Formula & Space group & Theory & Result \\
\hline
InAlN₂ & No. 33 & DFT (r2SCAN) & percent change in lattice parameter a per 1% change in volume 0.34; Δb/b (%) per 1% ΔV/V 0.33; Δc/c_0 in percent at a ΔV/V_0 of 1% 0.33 \\
CuMnInSe₃ & No. 8 & r2SCAN+rVV10 & percent change in lattice parameter a per 1% change in volume 0.33; Δb/b (%) per 1% ΔV/V 0.34; Δc/c_0 in percent at a ΔV/V_0 of 1% 0.33 \\
HfPdAs & No. 189 & DFT (r2SCAN) & percent change in lattice parameter a per 1% change in volume 0.33; Δc/c_0 in percent at a ΔV/V_0 of 1% 0.35 \\
La2MgRhO6 & P21/c & DFT (r2SCAN) & percent change in lattice parameter a per 1% change in volume 0.22; Δb/b (%) per 1% ΔV/V 0.48; Δc/c_0 in percent at a ΔV/V_0 of 1% 0.29 \\
Mg3Ir & P63/mmc & DFT (r2SCAN) & percent change in lattice parameter a per 1% change in volume 0.32; Δc/c_0 in percent at a ΔV/V_0 of 1% 0.37 \\
Ba₈ZrTi₇O₂₄ & No. 107 & DFT (r2SCAN) & percent change in lattice parameter a per 1% change in volume 0.14; Δc/c_0 in percent at a ΔV/V_0 of 1% 0.71 \\
monoclinic Sc₂O₃ & - & DFT (r2SCAN) & percent change in lattice parameter a per 1% change in volume 0.45; Δb/b (%) per 1% ΔV/V 0.29; Δc/c_0 in percent at a ΔV/V_0 of 1% 0.27 \\
LiCaSb & No. 62 & DFT (r2SCAN) & percent change in lattice parameter a per 1% change in volume 0.32; Δb/b (%) per 1% ΔV/V 0.14; Δc/c_0 in percent at a ΔV/V_0 of 1% 0.53 \\